First-principles data

| Compound | Space group | Method | Plasma frequency ω_p [eV] | rms Fermi velocity ⟨v_F²⟩^(1/2) [×10⁵ m/s] | Electrical resistivity times electron MFP [×10⁻¹⁶ Ω m²] | Smallest intraband plasma frequency [eV] | Maximum Drude plasma frequency [eV] | ρλ product along the best axis [×10⁻¹⁶ Ω m²] |
|---|---|---|---|---|---|---|---|---|
| tetragonal Ir2 Mg1 Ti1 | P4/mmm | r2SCAN meta-GGA | 2.22 | 4.08 | 50.1 | 0.93 | 2.63 | 35.9 |
| monoclinic Sb3 Sr1 | C2/m | r²SCAN+rVV10 | 2.00 | 5.56 | 72.5 | 1.20 | 2.65 | 45.3 |
| orthorhombic B5 Ni12 Zn1 | Immm | r2SCAN meta-GGA | 2.32 | 2.07 | 20.8 | 2.05 | 2.52 | 18.0 |
| hexagonal Cu1 La1 Sn1 | P6₃/mmc | r2SCAN meta-GGA | 2.02 | 4.89 | 63.8 | 1.29 | 2.30 | 50.3 |
| FeAl5 | Pmma | r2SCAN meta-GGA | 3.54 | 4.86 | 21.1 | 2.51 | 4.46 | 14.2 |
| hexagonal Ag6 Al1 Mg1 | P-6m2 | r2SCAN meta-GGA | 7.13 | 10.7 | 11.3 | 6.60 | 8.08 | 8.92 |
| hexagonal Pd2 Pt1 Zn3 Zr3 | P-62m | r2SCAN meta-GGA | 3.47 | 3.80 | 16.4 | 2.83 | 4.48 | 10.7 |
| rhombohedral Al1 Au4 Mg2 Sr1 | R-3m | r2SCAN meta-GGA | 5.05 | 6.99 | 15.3 | 3.72 | 5.61 | 13.2 |